Simulation summary

Q: What does HSE06 give for orthorhombic SnCu$_2$Tl$_2$Se$_4$ in Fmm2, No. 42?
A: The computed band gap is 0.89 eV.